Calculated properties

Nb2TiVO8 in C2/m, no. 12 (+3% [010]/[001] shear strain) was studied in PBEsol, where its net magnetization equals 0.20 Bohr magnetons per atom. KLiSi2 in I-42d was studied in r2SCAN, where its net magnetization equals 0.00 Bohr magnetons per atom. RbK2Au3Bi2 in R-3m, no. 166 was studied in r2SCAN+rVV10, where its net magnetization equals 0.00 Bohr magnetons per atom. TaMoSe3Cl in P3m1, no. 156 was studied in r2SCAN+D4 (remark: or more), where its largest principal value of the conduction-band effective mass tensor equals 50 mₑ and its effective hole mass m_h* along the direction of largest mass equals 50 mₑ. Within LDA, antifluorite Mg2Sn (lattice parameters set to Mg2Pb values) is found to have an average DOS within approximately ±0.2 eV of the Fermi level of 0.083 states/eV per atom. CdZnPN3 in P2_1, no. 4 was studied in HSEsol, where its formation energy from the elements equals -0.40 eV per atom. RuAgRh2 in P3m1, no. 156 (lattice parameters set to RuAgCu2 values) was studied in r2SCAN, where its average DOS within approximately ±0.2 eV of the Fermi level equals 1.202 states/eV per atom, its ⟨v_F⟩ equals 3.366 10⁵ m/s, its unscreened plasma energy averaged over polarisation directions equals 6.313 eV, its in-plane Drude plasma frequency equals 6.980 eV, its c-axis unscreened plasma energy equals 4.702 eV and its direction-averaged resistivity scaling figure of merit (ρ_0λ) equals 6.076 10⁻¹⁶ Ω m². Within r2SCAN+U, Rb3VCl6 in R-3m, no. 166 is found to have a ρ_calc of 2.58 g/cm³. Within PBE, ordered Hf0.5Zr0.5Si0.5Ge0.5O4 in P2, no. 3 is found to have a bulk elastic modulus of 178 GPa. a CsIrGe(010) slab in Cmcm, no. 63 was studied in r2SCAN, where its workfunction equals 1.71 eV. Within CHGNet 0.3.0 (machine-learned potential), ordered Zr0.5Ti0.5N in P4/mmm, no. 123 (1/1 superlattice) is found to have a V/N of 11.1 Å³ per atom. Tl2SrO2 in P-3m1, no. 164 was studied in HSE06, where its theoretical direct gap E_g^dir equals 2.65 eV. Within r2SCAN, Ca2Au3Sb in Pmm2, no. 25 is found to have a ρ_calc of 9.43 g/cm³, an E_hull (compound itself excluded from the hull) of 47 meV atom⁻¹, a cohesive energy (E_coh) of 3.62 eV per atom and a D(E_F) of 0.35 per eV per atom. CaGaGeH in P3m1, no. 156 was studied in PET-OMAD-S (machine-learned potential) (remark: without LO-TO splitting), where its maximum zone-center phonon frequency (no LO-TO splitting) equals 1177 1/cm. Within PET-OMAD-S (machine-learned potential), SnGe4Si in I-4m2, no. 119 is found to have a V/N of 24.0 Å³ per atom. Within r2SCAN, LaPd2Ga3 in P6/mmm, no. 191 is found to have a net magnetization of 0.00 Bohr magnetons per atom. Within r2SCAN, Co3Se8 in R-3, no. 148 is found to have a net magnetization of 0.09 Bohr magnetons per atom. Within PBE, Cs2Pd3Se4 in Fmmm, no. 69 is found to have a V/N of 31.0 Å³ per atom. Within r2SCAN, CuFeS2 in P1, no. 1 is found to have a ρ_calc of 4.21 g/cm³ and a cohesive energy (E_coh) of 4.12 eV per atom. When CuFeS2 (phase not stated) is measured, the density is 4.2 g/cm³ (tetragonal). AuSbTe in C2/c, no. 15 was studied in r2SCAN+rVV10, where its net magnetization equals 0.00 Bohr magnetons per atom. Within PBE0@PBE, cubic BAs ((001) in-plane biaxial strain of +2.4%) is found to have a theoretical band-gap energy of 1.91 eV. Measurements on unstrained BAs (zincblende, F-43m) find a band gap of 1.82 eV. Mg3GaN in Pm-3m, no. 221 was studied in anisotropic Eliashberg theory in r2SCAN, where its superconducting transition temperature from anisotropic Eliashberg theory with the r2SCAN functional equals 0.0 K. Within r2SCAN, W2Fe3Si in P63/mmc is found to have a maximum on-site magnetic moment of 2.45 μB, a magnetization of 1.13 T, an abs(P(E_F)) of 11 % and a ferromagnetic stabilization energy relative to the lowest competing magnetic order of 16 meV per magnetic atom. Within PBEsol, MoSi2-type AlAu2 is found to have a bulk elastic modulus of 155 GPa. Within r2SCAN, Na2PtCl4 in P4/m, no. 83 is found to have a theoretical band-gap energy of 1.60 eV. EuAg5Cd in I-4m2, no. 119 was studied in r2SCAN, where its formation energy from the elements equals -0.18 eV per atom. hexagonal close-packed Y ((0001) in-plane biaxial strain of +0.5%) was studied in r2SCAN, where its lowest optical phonon frequency at Γ (imaginary shown as negative) equals 87.51 1/cm, its 300 K lattice-scattering resistivity in the basal plane equals 87.36 μΩ·cm, its c-axis electron-phonon resistivity at 300 K equals 35.20 μΩ·cm, its λ equals 0.685 and its electronic mean free path ℓ at 300 K equals 2.063 nm. When unstrained Y (hcp, P63/mmc) is measured, the resistivity is 71.6 μΩ cm (in the basal plane, 300 K). When unstrained Y (α, P63/mmc) is measured, the electron–phonon coupling constant is 0.3. When unstrained Y (α, hcp, P63/mmc) is measured, the resistivity is 35 μΩ cm (along c, 298 K). B2O3 in P6_3/mcm, no. 193 (NM calculation) was studied in r2SCAN+rVV10, where its theoretical band-gap energy equals 7.17 eV. As measured, B2O3 (amorphous) has an optical gap of 7.2 eV (UV absorption edge). Within r2SCAN, B6S in R-3m, no. 166 is found to have a formation energy from the elements of -0.28 eV per atom. SrCu2Ga in R-3m, no. 166 was studied in PBE, where its ρ_calc equals 5.53 g/cm³, its E_hull (compound itself excluded from the hull) equals -22 meV atom⁻¹, its cohesive energy (E_coh) equals 3.08 eV per atom and its D(E_F) equals 0.50 per eV per atom. Tc4Pt5B in R3m, no. 160 was studied in r2SCAN, where its ρ_calc equals 16.39 g/cm³, its E_hull (compound itself excluded from the hull) equals 136 meV atom⁻¹, its cohesive energy (E_coh) equals 6.10 eV per atom and its D(E_F) equals 0.95 per eV per atom. Ga2InP3 in P3m1, no. 156 was studied in PBEsol, where its formation energy from the elements equals -0.30 eV per atom.